With DD-RSH-CAM, we obtain for Cu_Hf in baddeleyite-type hafnium(IV) oxide (remark: further charges may be stable) a transition level above valence band (+1/-2) of 1.83 eV, a transition level below conduction band (+1/-2) of 5.04 eV, a transition level above valence band (-2/-3) of 5.74 eV and a transition level below conduction band (-2/-3) of 1.13 eV.

Calculations on a Ga_Zr-Ti_Zr pair in m-zirconium(IV) oxide with HSE06 hybrid DFT (remark: the host may rearrange around Ga_Zr–Ti_Zr(+1); a level of Ga_Zr–Ti_Zr may be missing) yield a transition level above valence band (+1/0) of 0.62 eV and a transition level below conduction band (+1/0) of 4.59 eV.

With r2SCAN with HSE06 band edges, we obtain for H_i in Be2ZnSe3 (space group Cc, No. 9) a transition level above valence band (+1/-1) of 1.57 eV and a transition level below conduction band (+1/-1) of 1.97 eV.

Calculations on Y_i in yttrium oxide fluoride (space group P21/c, No. 14) with DD-RSH-CAM yield a transition level above valence band (+3/+2) of 5.47 eV, a transition level below conduction band (+3/+2) of 3.14 eV, a transition level above valence band (+2/+1) of 6.10 eV, a transition level below conduction band (+2/+1) of 2.51 eV, a transition level above valence band (+1/0) of 7.23 eV and a transition level below conduction band (+1/0) of 1.37 eV.

Calculations on Mg_Hg in ordered Mg0.5Hg0.5O (space group R-3m, No. 166) with r2SCAN with HSE06 band edges yield a transition level above valence band (+1/0) of 0.10 eV and a transition level below conduction band (+1/0) of 3.11 eV.

Calculations on O on S's site in BiGa2S4 (space group P4/nnc) with r2SCAN with HSE06 band edges (remark: further charges may be stable) yield a transition level above valence band (+2/0) of 0.38 eV and a transition level below conduction band (+2/0) of 2.92 eV.

Calculations on Mg_Al in AlIn2Sb3 (space group I-4m2, No. 119) with HSE06 hybrid DFT yield a transition level above valence band (0/-1) of 0.02 eV and a transition level below conduction band (0/-1) of 0.91 eV.

With DD-RSH-CAM, we obtain for Sb_In in ordered In0.5Al0.5Sb (space group P-4m2, No. 115) (remark: further charges may be stable) a transition level above valence band (+2/+1) of 0.41 eV, a transition level below conduction band (+2/+1) of 0.93 eV, a transition level above valence band (+1/0) of 0.78 eV and a transition level below conduction band (+1/0) of 0.56 eV.

Calculations on In_Cd in SnCdAg2S4 (space group Pc, No. 7) with HSE06 hybrid DFT yield a transition level above valence band (+1/0) of 1.56 eV and a transition level below conduction band (+1/0) of 0.02 eV.

Calculations on Cl vacancy in La(CN2)Cl (space group P21/m) with r2SCAN with HSE06 band edges yield a transition level above valence band (+1/0) of 3.67 eV, a transition level below conduction band (+1/0) of 0.99 eV, a transition level above valence band (0/-1) of 4.19 eV and a transition level below conduction band (0/-1) of 0.47 eV.

With HSE06 hybrid DFT, we obtain for Al vacancy in InAl3N4 (space group Cm) (site 2a at 0.75 0 0.09) (remark: further charges may be stable) a transition level above valence band (+3/+2) of 0.48 eV, a transition level below conduction band (+3/+2) of 3.03 eV, a transition level above valence band (0/-1) of 1.26 eV and a transition level below conduction band (0/-1) of 2.25 eV.

Calculations on Ga_Sr in GaSr2SiP (space group P21/m, No. 11) (site 2e at 0.18 0.25 0.4) with HSE06 hybrid DFT yield a transition level above valence band (+1/0) of 0.43 eV and a transition level below conduction band (+1/0) of 0.01 eV.

Calculations on Al_Si in Ag10Si4O13 (space group P-1, No. 2) (site 2i at 0.22 0.58 0.75) with HSE06 hybrid DFT (remark: further charges may be stable) yield a transition level above valence band (0/-1) of 0.49 eV and a transition level below conduction band (0/-1) of 1.14 eV.

Calculations on Ag_Zn in GaZn3AgS5 (space group P1, No. 1) (site 1a at 0.01 0.79 0.41) with HSE06 hybrid DFT (remark: further charges may be stable) yield a transition level above valence band (0/-1) of 0.44 eV and a transition level below conduction band (0/-1) of 2.41 eV.

With r2SCAN+rVV10 with HSE06 band edges, we obtain for N on Se's site in Sr2Si2Se5 (space group P21/c) (site 4e at 0.09 0.08 0.94) (remark: further charges may be stable) a transition level above valence band (0/-1) of 0.54 eV and a transition level below conduction band (0/-1) of 2.31 eV.

Calculations on La on Sr's site in Sr2Zr3O8 (space group C2/m) with r2SCAN with HSE06 band edges (remark: further charges may be stable) yield a transition level above valence band (+1/0) of 4.87 eV and a transition level below conduction band (+1/0) of 0.64 eV.

Calculations on Li_Ca in Ga2Ca3P4 (space group C2/c, No. 15) (site 8f at 0.12 0.37 0.98) with r2SCAN with HSE06 band edges yield a transition level above valence band (0/-1) of 0.01 eV and a transition level below conduction band (0/-1) of 1.67 eV.

Calculations on S_F in CH10AlFN2O6P2 (space group Cmcm, No. 63) with HSE06 hybrid DFT yield a transition level above valence band (0/-1) of 3.63 eV and a transition level below conduction band (0/-1) of 3.70 eV.

Calculations on Li_Ca in Ca3B2N4 (space group Pnnm, No. 58) (site 4g at 0.25 0.24 0) with DD-RSH-CAM (remark: further charges may be stable) yield a transition level above valence band (0/-1) of 0.77 eV and a transition level below conduction band (0/-1) of 3.73 eV.

With HSE06 hybrid DFT, we obtain for V on Sn's site in Mg2SnSiAs4 (space group I-4) a transition level above valence band (0/-1) of 0.59 eV and a transition level below conduction band (0/-1) of 1.30 eV.

Calculations on Nb_Sn in SnZnSbAs (space group Cc, No. 9) with r2SCAN+rVV10 with HSE06 band edges yield a transition level above valence band (0/-1) of 0.33 eV and a transition level below conduction band (0/-1) of 0.19 eV.

Calculations on H_i in anorthite (CAS2) (space group P-1, No. 2) with r2SCAN with HSE06 band edges yield a transition level above valence band (+1/-1) of 4.60 eV and a transition level below conduction band (+1/-1) of 2.12 eV.

Calculations on H_i in β-niobium(V) oxynitride with DD-RSH-CAM yield a transition level above valence band (+1/0) of 2.80 eV and a transition level below conduction band (+1/0) of 0.02 eV.

With r2SCAN+rVV10 with HSE06 band edges, we obtain for N_i in 2H-tungsten(IV) selenide (space group P63/mmc, No. 194) a transition level above valence band (+1/0) of 0.10 eV, a transition level below conduction band (+1/0) of 1.40 eV, a transition level above valence band (0/-1) of 0.65 eV and a transition level below conduction band (0/-1) of 0.85 eV.

With HSE06 hybrid DFT, we obtain for In_Cd in CdAg4Si2S7 (space group Cc, No. 9) (remark: further charges may be stable) a transition level above valence band (+1/-1) of 1.75 eV and a transition level below conduction band (+1/-1) of 0.63 eV.

With r2SCAN meta-GGA, we obtain for C on Si's site next to interstitial O in beta-Si3N4 (space group P63/m) (remark: C_Si–O_i(-4) can rearrange into a lower defect; some electrons of C_Si–O_i(-4) may be the host's own; C_Si–O_i(-4) may not be converged; C_Si–O_i can rearrange into a lower defect) a transition level above valence band (-2/-4) of 4.57 eV.

Calculations on V_S in GaYS3 (space group Ama2, No. 40) (site 4b at 0.25 0.07 0.71) with DD-RSH-CAM yield a transition level above valence band (+2/0) of 2.31 eV, a transition level below conduction band (+2/0) of 1.25 eV, a transition level above valence band (0/-1) of 2.83 eV, a transition level below conduction band (0/-1) of 0.73 eV, a transition level above valence band (-1/-2) of 2.92 eV and a transition level below conduction band (-1/-2) of 0.63 eV.

With r2SCAN with HSE06 band edges, we obtain for F_O in HfGe2O6 (space group C2/c, No. 15) (site 8f at 0.13 0.49 0.95) (remark: further charges may be stable) a transition level above valence band (+1/-1) of 3.99 eV and a transition level below conduction band (+1/-1) of 1.98 eV.

With r2SCAN with HSE06 band edges, we obtain for interstitial Ti in PbTiO3 (space group C2/c) (remark: further charges may be stable) a transition level above valence band (+4/+3) of 2.49 eV, a transition level below conduction band (+4/+3) of 1.36 eV, a transition level above valence band (+3/+2) of 2.98 eV, a transition level below conduction band (+3/+2) of 0.87 eV, a transition level above valence band (+2/+1) of 3.23 eV and a transition level below conduction band (+2/+1) of 0.62 eV.

With r2SCAN with HSE06 band edges, we obtain for S on F's site in AgAuF4 (space group I4/mcm) a transition level above valence band (+1/0) of 0.91 eV, a transition level below conduction band (+1/0) of 1.76 eV, a transition level above valence band (0/-1) of 1.87 eV and a transition level below conduction band (0/-1) of 0.79 eV.

With DD-RSH-CAM, we obtain for V_S in monoclinic silver antimony disulfide (space group C2/c, No. 15) (site 8f at 0.14 0.15 0.7) (remark: further charges may be stable) a transition level above valence band (+2/0) of 0.86 eV and a transition level below conduction band (+2/0) of 1.46 eV.

Calculations on S_i in potassium lanthanum sulfide (space group R-3m, No. 166) with HSE06 hybrid DFT yield a transition level above valence band (+2/0) of 0.77 eV, a transition level below conduction band (+2/0) of 2.71 eV, a transition level above valence band (0/-2) of 3.00 eV and a transition level below conduction band (0/-2) of 0.49 eV.